Mn₂Br₃Cl (space group C2/m, No. 12) / r²SCAN+U+rVV10 shifted to the HSE06 gap / direct absorption onset at α = 1 μm⁻¹: 4.99 eV / theoretical absorption onset energy minus bandgap: 0.87 eV / direct absorption onset at α = 10 μm⁻¹: 5.60 eV / 589 nm absorption coefficient due to k-conserving transitions: 0.00 per μm / ideal solar conversion efficiency of a 0.5 micron thick PV cell without phonon-assisted absorption: 0.0 %
C7H11N3O (space group P21/m) / r²SCAN+rVV10 / electron mass 7° off the c-axis: 2.4 m_e / electron mass parallel to the b-axis: 3.9 m_e / CB effective mass me* at 7° from the a* direction: 13 m_e
LaYMn₂Si₄ (space group Pm, No. 6) / r²SCAN / slope of ln(magnetic moment) vs. ln(volume): 1.18 / inverse volume compressibility: 90.3 GPa
ZrW₂N₃ (space group R32, No. 155), at the lattice parameters of TiW₂N₃ / r²SCAN / nearest-neighbor distance averaged over all atoms: 2.147 Å / average Zr-site bond length (6 nearest neighbors): 2.199 Å